Calculated properties

- Ti4TaC4 (I4/m): r²SCAN conventional cell volume (Z = 2) 205.9 Å³